cubic Y2O3 [Ia-3], Hf on Y's site next to a vacancy of O by hybrid DFT (HSE06) (remark: at or just beyond a band edge in HSE06) => (3-/2-) thermodynamic transition level above the valence band edge 6.01 eV, (3-/2-) thermodynamic transition level below the conduction band edge -0.35 eV
HfTiO4 [I41/a], interstitial Ti by r2SCAN with HSE06 band edges (remark: further charges may be stable) => (3+/4+) thermodynamic transition level above the valence band edge 3.19 eV, (3+/4+) thermodynamic transition level below the conduction band edge 1.78 eV, (2+/3+) thermodynamic transition level above the valence band edge 3.40 eV, (2+/3+) thermodynamic transition level below the conduction band edge 1.57 eV, (+/2+) thermodynamic transition level above the valence band edge 3.80 eV, (+/2+) thermodynamic transition level below the conduction band edge 1.17 eV